DFT results

[self-consistent phonons (a learned potential corrected by r2SCAN+U, on DFT's structure as the potential relaxed it when warm)] WMoO6 (space group P4/nmm, tetragonal), temperature: 600: anharmonicity metric σ calculated by SCPH at 600 K with a potential corrected against r2SCAN+U (zero-point motion omitted) = 0.44